Computed values

Ga2 O5 Sb1 [Cmcm, No. 63]
functional: r²SCAN+rVV10
cell volume V (32 atoms): 392.3 Å³

Ca1 Tb2 Zn3 [P4/mmm, No. 123]
functional: r²SCAN+rVV10
unit-cell volume: 136.7 Å³
number of atoms in the cell: 6
volume per atom: 22.79 Å³

Hf1 Si4 Ti3 [Pmmm, No. 47]
functional: DFT (PBEsol)
conventional cell volume: 118.8 Å³
number of formula units Z: 1
volume per atom: 14.84 Å³

ordered Hf₀.₂₅Zr₀.₂₅Ti₀.₅O₂ [C222, No. 21]
functional: DFT (PBEsol)
unit cell volume (24 atoms): 304.1 Å³

BiTe [Fm-3m]
functional: rev-vdW-DF2
conventional cell volume: 269.8 Å³
number of formula units Z: 4

Mn2 O4 Tl1 [Pnma, No. 62]
functional: PBE+U
volume of the conventional unit cell (Z = 4): 381.9 Å³
volume per atom: 13.64 Å³

Si8 Ti3 V1 [Amm2, No. 38]
functional: BLYP
cell volume V (24 atoms): 361.7 Å³

Cd2Zn3S3Se2 [R3m]
functional: r2SCAN meta-GGA
cell volume V (hexagonal axes, 30 atoms): 693.6 Å³

O10 Pb2 Ta3 Tl1 [Pmm2, No. 25]
functional: r2SCAN meta-GGA
unit cell volume: 240.3 Å³
number of formula units Z: 1

Hf2Ti2NiPd [Pmn21]
functional: r2SCAN meta-GGA
unit cell volume (Z = 2): 208.8 Å³

Al1 Ga3 S2 Se4 [Cm, No. 8]
functional: PET-MAD-S 1.6 (machine-learned potential)
volume of the unit cell: 549.6 Å³
number of formula units Z: 2

Mo1 S4 Sr1 [I4₁/amd, No. 141]
functional: DFT (PBEsol)
unit cell volume (Z = 4): 674.5 Å³
volume per atom: 28.10 Å³

As [Cmce]
functional: PBE+D3(BJ)
unit cell volume (8 atoms): 173.7 Å³

Se3 Sn4 Te1 [R3̄m, No. 166]
functional: PET-OMat-S (machine-learned potential)
cell volume V (hexagonal axes): 695.1 Å³
number of formula units Z: 3

Cd3 Hg1 S3 Se1 [P3m1, No. 156]
functional: DFT (PBEsol)
unit cell volume: 206.5 Å³
number of formula units Z: 1

TbAl2 [I41/amd]
functional: DFT (PBEsol)
unit cell volume (Z = 4): 235.7 Å³